Computed values

Task: estimate the r2SCAN result for Ba₂Zn₄Ge₃Si (P4̄m2).
Answer: permittivity at 633 nm (ε1) 11 and permittivity at 633 nm (ε2) 19

Q: What does HSEsol+SOC give for LaTa₂Ru₃ (110) (P4/mmm) (4.4 Å film)?
A: The work function is 3.8 eV.

Task: estimate the PBEsol result for neutral interstitial O in ZnV₂O₄ (P3m1) (42-atom cell) (remark: doubtful).
Answer: density of states within about 0.4 eV of the Fermi level 0.512 states/eV per atom, spin polarisation near the Fermi level 69.61 %, net spin moment of the cell 17.95 μB and largest spin moment on one atom 1.589 μB

Q: What does r2SCAN with HSE06 band edges give for a K-for-Ba substitution in Ba₂SrO₃ (Immm) (remark: further charges may be stable)?
A: The unpaired electrons (charge 0) is 1 and the unpaired electrons (charge -1) is 0.00.

Q: What does r2SCAN shifted to the HSE06 gap give for SrCa3IrO6 (C2)?
A: The theoretical onset above band gap is 0.02 eV, the onset of direct absorption at 10 per μm is 1.67 eV, the direct absorption at 589 nm is 5.5 per μm and the efficiency of an ideal solar cell 0.5 μm thick by direct absorption is 24.8 %.

Task: estimate the PET-OMAD-S (machine-learned potential) result for KBaSeCl (P4/mmm).
Answer: shear modulus (Hill average) 16.03 GPa, Young's modulus (Hill average) 40.77 GPa, elastic constant C11 53.80 GPa, elastic constant C12 30.64 GPa, elastic constant C13 9.85 GPa and elastic constant C33 60.60 GPa

Task: estimate the r2SCAN+SOC result for hole transport in CaAl2Si2-type BaMg₂As₂ (P3̄m1).
Answer: Seebeck coefficient at 900 K (doping 1e+18 per cm³) 682 μV/K, Seebeck coefficient at 900 K (doping 1e+19 per cm³) 487 μV/K, Seebeck coefficient at 900 K (doping 1e+20 per cm³) 296 μV/K and Seebeck coefficient at 900 K (doping 1e+21 per cm³) 142 μV/K

Q: What does HSE06 give for a Cr-for-Ge substitution in CaGeO₃ garnet (site 4a at 0 0.25 0.12) (remark: further charges may be stable)?
A: The transition level above valence band (+2/+1) is 1.31 eV, the transition level below conduction band (+2/+1) is 3.27 eV, the transition level above valence band (+1/0) is 2.53 eV and the transition level below conduction band (+1/0) is 2.04 eV.

Q: What does r2SCAN+U give for pyrochlore Lu₂Mn₂O₇ (at 600 K)?
A: The frequency below which heat is carried in 100 nm grains (50%) is 79 cm-1 and the frequency below which heat is carried in 100 nm grains (90%) is 432 cm-1.

Q: What does r2SCAN+SOC give for CrFeCoGe (Imm2)?
A: The magnetic anisotropy constant is 1.03 MJ/m³ and the magnetic anisotropy energy is 0.10 meV per magnetic atom.

Q: What does r2SCAN+rVV10 with HSE06 band edges give for the Ag(001)/tetragonal zirconia-type ZrO₂(101) interface?
A: The electron barrier is 1.32 eV.

Task: estimate the r2SCAN+rVV10 result for HI (C2/c).
Answer: cohesive energy 1.89 eV/atom, density 3.82 g/cm³ and formation energy with spin-orbit coupling 0.021 eV/atom
Experimentally, HI (phase not stated) has a density of 3.58 g/cm³ (corrected to 0 K).

Q: What does r2SCAN+rVV10 and r2SCAN give for α-ZnCl₂?
A: The strongest infrared line is 267 cm-1, the strongest infrared line's intensity is 180 km/mol, the total infrared intensity is 374 km/mol and the highest polar longitudinal frequency is 327 cm-1.

Task: estimate the rVV10 result for 2H-TaSe₂ (P6₃/mmc) (+1.12% shear strain between [1-100] and [0001]).
Answer: lowest optical phonon at the zone centre (negative if imaginary) 15.85 cm⁻¹

Task: estimate the r2SCAN+rVV10 result for BaCaBi (P4/nmm).
Answer: energy of formation -1.0 eV/atom

Q: What does r2SCAN give for Ca₁₆Al₂₄Cr₃TeO₆₄ (I4̄)?
A: The net moment is 0.0 μB/atom.

Task: estimate the HSE06 result for BaMg2S3 (Immm).
Answer: energy of formation -1.8 eV/atom

Task: estimate the rVV10 result for Tl2Cd2(SO4)3 (P213).
Answer: isotropic shear modulus 20.3 GPa, isotropic Young's modulus 51.4 GPa, isotropic Poisson's ratio 0.268, elastic constant C11 66.4 GPa, elastic constant C12 22.2 GPa and elastic constant C13 22.2 GPa
Experiment gives Tl2Cd2(SO4)3 (P213) a C11 of 78 GPa (I (cubic), single crystal, Brillouin scattering) and a C12 of 30.6 GPa (I (cubic), single crystal, Brillouin scattering).

Task: estimate the r2SCAN+U result for SrNiP₂O₇ (P2₁/c) (remark: the magnetic order is undecided).
Answer: net moment 0.0 μB/atom

Task: estimate the HSE06+SOC result for hole transport in Cs₂LiScI₆ (P3̄m1).
Answer: Seebeck coefficient at 900 K (doping 1e+18 per cm³) 756 μV/K, Seebeck coefficient at 900 K (doping 1e+19 per cm³) 558 μV/K, Seebeck coefficient at 900 K (doping 1e+20 per cm³) 361 μV/K and Seebeck coefficient at 900 K (doping 1e+21 per cm³) 176 μV/K

Q: What does PBEsol give for TlAsSe2 (R3m)?
A: The shear modulus (Hill average) is 22.85 GPa, the Young's modulus (Hill average) is 58.78 GPa, the elastic constant C11 is 76.82 GPa, the elastic constant C12 is 28.55 GPa and the elastic constant C13 is 31.54 GPa.

Task: estimate the HSE06 result for an As-for-Zr substitution in monoclinic ZrO₂.
Answer: transition level above valence band (+1/-1) 2.33 eV and transition level below conduction band (+1/-1) 2.92 eV

Q: What does TASK give for AgGaCl₄ (P4̄2c)?
A: The theoretical excess of the least direct gap over the band gap in TASK is 0.00 eV.

Task: estimate the r2SCAN result for MnFeRhAl (P-4m2).
Answer: electrons per atom (filled shells, Mn 3d) 5.5, band centre from the Fermi level (filled shells, Mn 3d) -3.09 eV, electrons per atom (filled shells, Fe 3d) 6.8, band centre from the Fermi level (filled shells, Fe 3d) -2.43 eV, electrons per atom (filled shells, Rh 4d) 8.5 and band centre from the Fermi level (filled shells, Rh 4d) -3.19 eV